Computed values

Crystal, Symmetry, Functional, Remark, Result
Ba2PdSi, R3m, r2SCAN+rVV10, -, volume of the unit cell (hexagonal axes) 446.8 Å³; number of atoms in the cell 12; volume per atom 37.23 Å³
GdRh2Si2, "I4/mmm, tetragonal", AM05, -, volume of the unit cell 160.7 Å³; number of atoms in the cell 10
Pb3CdTe4, "Cmmm, orthorhombic", GGA-PBEsol, -, volume of the unit cell 507.9 Å³; number of formula units Z 2; volume per atom 31.75 Å³
Sn2BrF3, "P2_13, cubic", r²SCAN, -, volume of the unit cell (Z = 4) 522.5 Å³
LaAc3Si3, R3c, HSEsol, -, "volume of the unit cell (hexagonal axes, Z = 6) 1299 Å³"
YScIn2Al8N12, "Cm, monoclinic", GGA-PBE, -, volume of the unit cell 584.7 Å³; number of formula units Z 2
antifluorite dimagnesium carbide, -, AFQMC, -, volume of the unit cell 160.5 Å³; number of atoms in the cell 12
CsCl3, I4/mcm, r2SCAN+rVV10, -, volume of the unit cell (16 atoms) 535.7 Å³
Mg2Pb2Se3Te, "Cm, monoclinic", r²SCAN, -, volume of the unit cell (16 atoms) 432.4 Å³
BaLaH3O, "P2_1/m, monoclinic", r2SCAN+rVV10, -, volume of the unit cell 194.5 Å³; number of formula units Z 2; volume per atom 16.21 Å³
K2In2GeSe6, "Cc, monoclinic", r2SCAN+rVV10, -, volume of the unit cell 1369 Å³; number of atoms in the cell 44
AuAg7InSn, "Pm, monoclinic", LAK, -, volume of the unit cell (Z = 1) 210.3 Å³
ZrMn2 Laves phase, -, MACE-MPA-0 (machine-learned potential), -, volume of the unit cell (12 atoms) 174.4 Å³; volume per atom 14.54 Å³
GdCuZn, "Imm2, orthorhombic", GGA-PBE, -, volume of the unit cell (12 atoms) 233.4 Å³
orthorhombic Sb2Se3, Pnma, r²SCAN, -, volume of the unit cell 585.0 Å³; number of formula units Z 4
MgInGa4S8, "F-43m, cubic", HSE12s, -, volume of the unit cell (56 atoms) 1111 Å³
rock-salt lanthanum phosphide, -, PET-MAD-S 1.6 (machine-learned potential), -, volume of the unit cell (8 atoms) 218.8 Å³
strontium trisulfide, "P-42_1m, tetragonal", HSE06, -, volume of the unit cell (Z = 2) 180.3 Å³; volume per atom 22.54 Å³
K2TaNbSe6, "P4/mmm, tetragonal", SevenNet-l3i5 (machine-learned potential), -, volume of the unit cell 275.8 Å³; number of atoms in the cell 10; volume per atom 27.58 Å³
AuCu3-type lanthanum tristannide, -, MACE-MPA-0 (machine-learned potential), -, volume of the unit cell 110.6 Å³; number of atoms in the cell 4
Ni3Sb, "Pm-3m, cubic", BEEF-vdW, -, volume of the unit cell 52.67 Å³; number of formula units Z 1
AgCoAlO3, "Imm2, orthorhombic", CHGNet 0.3.0 (machine-learned potential), not the ground state, volume of the unit cell (Z = 2) 140.8 Å³; volume per atom 11.73 Å³
Cu2InAlSe4, "Ama2, orthorhombic", GGA-PBEsol, -, volume of the unit cell 725.4 Å³; number of formula units Z 4; volume per atom 22.67 Å³
Ca4H7F, "P-43m, cubic", HSE06, -, volume of the unit cell 160.5 Å³; number of formula units Z 1